GLLB-SC gives triclinic C10H14O4Pt (P-1) (under biaxial strain of -1% in the (001) plane) a theoretical band gap Eg of 3.85 eV.
r2SCAN+rVV10 predicts that I41/amd WB(001) on a P63/mmc MoS2(0001) substrate (remark: this method failed a lab check: work of separation) has a W_sep of 0.81 J/m^2.
r²SCAN gives monoclinic intermetallic LaPtAl11 (C2/m) an unscreened plasma frequency of 5.76 eV, an RMS Fermi velocity of 7.27 ×10⁵ m/s, a product of resistivity and mean free path of 11.5 ×10⁻¹⁶ Ω m², an ωp,min of 4.81 eV, a plasma frequency along the direction where it is highest of 6.54 eV and a resistivity × MFP along the best axis of 9.40 ×10⁻¹⁶ Ω m².
r2SCAN+rVV10 gives Fd-3m MgCu2(110) on a Pbcn MgNb2O6(010) substrate a minimum interfacial distance of 1.89 Å and an interface dipole potential of -0.09 eV.
r²SCAN gives tetragonal Ga4NAs2Sb (I-42m) (0.5 GPa) a lowest zone-centre optic mode frequency (negative when imaginary) of 84.97 cm^-1.
r²SCAN predicts that orthorhombic intermetallic Mn3Ga4 (Immm) has a mean density of states in a window of roughly ±0.2 eV centred on EF of 0.370 states/eV per atom, a spin polarisation in the vicinity of the Fermi level of -14.51 % and a highest spin moment of any atom of 3.564 μ_B.
r2SCAN with HSE06 band edges predicts that an O vacancy (V_O) in rhombohedral Li2ScIO6 (R3) (Wyckoff site 9b, x = 0.05, y = 0.68, z = 0.29, at equilibrium with the host's decomposition phases) (remark: further charges may be stable) has a ΔHf (EF = E_VBM + Eg/2) of 2.46 eV.
r²SCAN gives cubic scandium iridium germanide Sc4Ir7Ge6 (Im-3m) (remark: metallic, and in good metals electrons carry most of the heat) an electronic thermal conductivity from the Wiedemann–Franz law at 300 K of 13 W/m-K, a B/G ratio of 1.72, a vl of 5.34 km/s, a transverse acoustic velocity of 3.05 km/s, an average sound velocity of 3.39 km/s, a ΘD of 402 K and a minimum lattice thermal conductivity κ_min of 1.0 W/m-K.
r2SCAN+rVV10 gives tetragonal barium tin antimonide BaSnSb2 (I4/mcm) a main component Vzz of the EFG tensor at Ba of 7.53 ×10²¹ V/m², a quadrupole asymmetry parameter for barium of 0.00, a magnitude of the Ba quadrupole coupling constant of 43.0 MHz, a highest ν_NQR(Ba) of 21.5 MHz, a main component Vzz of the EFG tensor at Sn of -0.52 ×10²¹ V/m² and a quadrupole asymmetry parameter for tin of 0.00.
r²SCAN gives tetragonal zinc titanium nitride ZnTiN2 (I-42d) (T/K = 600) a size of cubic forces relative to harmonic forces in per cent for classical thermal motion of 23, a four-phonon share of heat-carrying phonon scattering in per cent of 9 and a percentage of κ_lat carried by phonon coherences of 2.
r2SCAN+rVV10 predicts that Fm-3m TaN(100) on a C2/m HgCdO2(010) substrate (remark: this method failed a lab check: work of separation) has a W_sep of 3.27 J/m^2.
r2SCAN shifted to the HSE06 gap gives monoclinic lead cadmium neptunium oxide Pb2CdNpO6 (P21/c) a direct absorption edge (α = 1 μm⁻¹) of 3.76 eV, a theoretical energy difference ΔE (absorption onset minus band gap) of 0.45 eV, a direct absorption edge (α = 10 μm⁻¹) of 4.10 eV, a direct contribution to the absorption coefficient at 589 nm of 0.00 per μm and a limiting efficiency of a 0.5-micrometre-thick solar cell based on the direct absorption spectrum of 0.8 %.
r²SCAN predicts that orthorhombic potassium titanium oxide K2TiO3 (Cmcm) has a gravimetric heat capacity at constant volume (298 K) of 0.699 J/g·K.
r2SCAN+rVV10 gives amorphous Ta0.52Ba0.19La0.17Ge0.12O1.98 (remark: a learned potential made the glass) a Born effective charge averaged over Ba atoms of 2.86 e, a Born effective charge averaged over Ge atoms of 3.64 e, a Born effective charge averaged over La atoms of 4.32 e, a Born effective charge averaged over O atoms of -2.30 e and a Born effective charge averaged over Ta atoms of 5.45 e.
r²SCAN predicts that orthorhombic intermetallic Nd2Cu2Cd (Cmmm) has a wavelength of the reflectance dip of 440 nm and a reflectivity at the dip of 42 %.
r²SCAN predicts that tetragonal tin oxide Sn3O4 (P42/mbc) has an electron–LO-phonon coupling constant αe of 1.11, an electron polaron binding energy Ep of 61 meV, an electron effective mass including polaronic renormalisation of 0.41 m₀, a Fröhlich polaron coupling constant for holes of 2.28 and a polaronic binding energy of a hole of 128 meV.